Compound & Space group & Functional & Result \\
\hline
TlPbPSe4 & Pna21 & r²SCAN+rVV10 & spontaneous polarization P_s 10.3 μC/cm2; upper-bound estimate of the polarization reversal barrier E_b 3.3 meV atom⁻¹; polar well depth ΔE per atom (upper bound) 3.3 meV atom⁻¹; upper bound on the ideal switching field 2.8 MV/cm; total-energy difference E(nonpolar reference) − E(polar) 3.3 meV atom⁻¹ \\
monoclinic Nb2Ca2O7 & - & r²SCAN & spontaneous polarization P_s 20.7 μC/cm2; upper-bound estimate of the polarization reversal barrier E_b 12.7 meV atom⁻¹; polar well depth ΔE per atom (upper bound) 12.7 meV atom⁻¹; upper bound on the ideal switching field 19.2 MV/cm; total-energy difference E(nonpolar reference) − E(polar) 12.7 meV atom⁻¹ \\
MgBi4S7 & Cm, No. 8 & r²SCAN+rVV10 & spontaneous polarization P_s 0.9 μC/cm2; upper-bound estimate of the polarization reversal barrier E_b 14.0 meV atom⁻¹; polar well depth ΔE per atom (upper bound) -13.7 meV atom⁻¹; total-energy difference E(nonpolar reference) − E(polar) -13.7 meV atom⁻¹ \\